Simulation summary

CdPb₂SeTe₂ (space group Imm2, orthorhombic) | r²SCAN | volume of the unit cell 369.1 Å³ | number of atoms in the cell 12
Mg₆Sb₃P (space group Ia3̄, cubic) | r2SCAN+rVV10 | conventional cell volume 2170 Å³ | number of formula units Z 8
Sn₂US₄ (space group Pbam, orthorhombic) | r2SCAN+rVV10 | unit cell volume 401.7 Å³ | number of atoms in the cell 14 | volume per atom 28.69 Å³
GaAuZr (space group P6̄m2, hexagonal) | r²SCAN | unit-cell volume (6 atoms) 111.1 Å³
SrZn2Al2 (space group I4/mmm) | PET-OMAD-S (machine-learned potential) | unit cell volume (Z = 2) 198.7 Å³
AlCo₃Rh₃Ta (space group Amm2, orthorhombic) | GGA-PBEsol | unit cell volume 203.0 Å³ | number of atoms in the cell 16
Be₄TeO₇ (space group F4̄3m, cubic) | HSE | volume of the conventional unit cell 433.0 Å³ | number of atoms in the cell 48
CoTiSi (space group P6₃mc, hexagonal) | LAK | volume of the conventional unit cell (Z = 2) 80.25 Å³
Na₆AlB₂₉N₂₆H₁₈ (space group P3, trigonal) | r2SCAN+rVV10 | volume of the conventional unit cell 783.2 Å³ | number of atoms in the cell 80
YSc₅N₆ (space group Pmmm, orthorhombic) | PET-OMAD-S (machine-learned potential) | volume of the conventional unit cell 140.2 Å³ | number of atoms in the cell 12 | volume per atom 11.68 Å³
Zn₆Cd₂S₇Se (space group Cm, monoclinic) | PET-OMAD-S (machine-learned potential) | unit cell volume 669.6 Å³ | number of formula units Z 2
Cu₁₅Co (space group P6̄m2, hexagonal) | r²SCAN | conventional cell volume (Z = 1) 183.5 Å³ | volume per atom 11.47 Å³
NbN (space group Pm3̄m, cubic) | GGA-PBEsol | unit cell volume 75.08 Å³ | number of formula units Z 3
PdZnBi₂O₆ (space group P2₁/c, monoclinic) | r²SCAN | cell volume 249.6 Å³ | number of atoms in the cell 20
Mg2LaNiCu8 (space group P63/mmc) | GGA-PBE | cell volume V (24 atoms) 361.2 Å³
Li4Zn5 (space group I4/mmm) | GGA-PBEsol | unit-cell volume (Z = 2) 252.7 Å³